{"compound": "tetragonal CaGeN2", "space_group": "I-42d, tetragonal", "method": "r2SCAN", "volume of the conventional unit cell (Z = 4) [Å³]": 210.9}
{"compound": "trigonal NaLiReCl6", "space_group": "P-31c, trigonal", "method": "r2SCAN", "volume of the conventional unit cell (18 atoms) [Å³]": 421.9}
{"compound": "RuNiSi2", "space_group": "P21", "method": "PBEsol", "volume of the conventional unit cell (Z = 2) [Å³]": 95.52}
{"compound": "MgHg2SSe2", "space_group": "P1", "method": "r2SCAN", "volume of the conventional unit cell [Å³]": 162.9, "number of formula units Z": 1}
{"compound": "Hf2TiC3", "space_group": "I4/mmm", "method": "PET-OMAD-S (machine-learned potential)", "volume of the conventional unit cell [Å³]": 138.6, "number of atoms in the cell": 12}
{"compound": "C-type iron(III) metaphosphate", "method": "r²SCAN+U", "volume of the conventional unit cell [Å³]": 1913, "number of formula units Z": 12, "volume per atom [Å³]": 12.26}
{"compound": "Sc4CoRh2Au", "space_group": "R-3m", "method": "r2SCAN", "volume of the conventional unit cell (hexagonal axes) [Å³]": 411.1, "number of formula units Z": 3, "volume per atom [Å³]": 17.13}
{"compound": "trigonal Zn6Bi3BrCl2", "space_group": "P31m, trigonal", "method": "r²SCAN+D3(BJ)", "volume of the conventional unit cell (Z = 1) [Å³]": 345.3}
{"compound": "orthorhombic Mn2CoAs2", "space_group": "Ibam, orthorhombic", "method": "r2SCAN", "volume of the conventional unit cell (20 atoms) [Å³]": 323.4}
{"compound": "cubic Rb2GeBr6", "space_group": "Fm-3m, cubic", "method": "PBE", "volume of the conventional unit cell [Å³]": 1261, "number of formula units Z": 4}
{"compound": "orthorhombic NbRuRhPt", "space_group": "Pmmm, orthorhombic", "method": "r²SCAN-L", "volume of the conventional unit cell (Z = 1) [Å³]": 60.11}
{"compound": "tetragonal Pb2SnTiO6", "space_group": "P4mm, tetragonal", "method": "MACE-MPA-0+D3(BJ) (machine-learned potential)", "volume of the conventional unit cell (10 atoms) [Å³]": 134.0, "volume per atom [Å³]": 13.40}
{"compound": "hexagonal TiIrGe", "space_group": "P-6m2, hexagonal", "method": "HSE06", "volume of the conventional unit cell (Z = 1) [Å³]": 44.41}
{"compound": "Sn2Se7", "space_group": "P-31m", "method": "r²SCAN+rVV10", "volume of the conventional unit cell (Z = 1) [Å³]": 231.2}
{"compound": "monoclinic Ga2Si2O7", "space_group": "C2/m, monoclinic", "method": "r2SCAN", "volume of the conventional unit cell (Z = 2) [Å³]": 228.5}
{"compound": "orthorhombic indium phosphate", "space_group": "Cmmm, orthorhombic", "method": "PBEsol", "volume of the conventional unit cell (12 atoms) [Å³]": 120.0}
{"compound": "inverse perovskite lithium barium fluoride", "method": "PBE0", "volume of the conventional unit cell [Å³]": 63.65, "number of atoms in the cell": 5}
{"compound": "trigonal YHgO6I", "space_group": "P312, trigonal", "method": "PBEsol", "volume of the conventional unit cell [Å³]": 122.7, "number of atoms in the cell": 9}
{"compound": "Li2BeH4", "space_group": "Pmn21", "method": "r2SCAN", "volume of the conventional unit cell (Z = 2) [Å³]": 130.8}
{"compound": "tetragonal RbKCa2Sb2", "space_group": "P4mm, tetragonal", "method": "optB88-vdW", "volume of the conventional unit cell [Å³]": 237.3, "number of atoms in the cell": 6}
{"compound": "cubic Sc2AuIn", "space_group": "Fm-3m, cubic", "method": "r2SCAN", "volume of the conventional unit cell (Z = 4) [Å³]": 334.6}
{"compound": "monoclinic ZnCdHg4S2Se4", "space_group": "Cm, monoclinic", "method": "r2SCAN", "volume of the conventional unit cell (24 atoms) [Å³]": 649.1, "volume per atom [Å³]": 27.05}
{"compound": "γ-copper(I) bromide", "method": "BLYP", "volume of the conventional unit cell [Å³]": 208.9, "number of atoms in the cell": 8, "volume per atom [Å³]": 26.11}
{"compound": "tetragonal Sc2Sn", "space_group": "P4/nmm, tetragonal", "method": "PET-MAD-S 1.6 (machine-learned potential)", "volume of the conventional unit cell (Z = 2) [Å³]": 144.6}
{"compound": "tetragonal Ta4VMo", "space_group": "P4/mmm, tetragonal", "method": "PET-MAD-S 1.6 (machine-learned potential)", "volume of the conventional unit cell (Z = 1) [Å³]": 102.0}
{"compound": "tetragonal distrontium iridium tetroxide", "space_group": "I4/mmm, tetragonal", "method": "MACE-MPA-0 (machine-learned potential)", "volume of the conventional unit cell [Å³]": 199.6, "number of atoms in the cell": 14}
{"compound": "orthorhombic Ti3Rh6SnPb2", "space_group": "Immm, orthorhombic", "method": "MACE-MPA-0 (machine-learned potential)", "volume of the conventional unit cell [Å³]": 390.4, "number of atoms in the cell": 24}
{"compound": "tetragonal Rb2HfCl4Br2", "space_group": "I4/mmm, tetragonal", "method": "r2SCAN", "volume of the conventional unit cell [Å³]": 561.8, "number of atoms in the cell": 18}
{"compound": "Eu2Zn7Al", "space_group": "P-4m2", "method": "PBEsol", "volume of the conventional unit cell [Å³]": 185.4, "number of formula units Z": 1, "volume per atom [Å³]": 18.54}
{"compound": "Ta4Al", "space_group": "I4/m", "method": "SevenNet-0 (machine-learned potential)", "remark": "doubtful: it relaxed to a cell whose proportions differ from the given one's by over 8%", "volume of the conventional unit cell (10 atoms) [Å³]": 177.5}
{"compound": "L12 Ni3Pd", "method": "LDA", "volume of the conventional unit cell [Å³]": 44.24, "number of formula units Z": 1}
{"compound": "HfZr3O8", "space_group": "P-4m2", "method": "r2SCAN", "volume of the conventional unit cell (12 atoms) [Å³]": 134.5}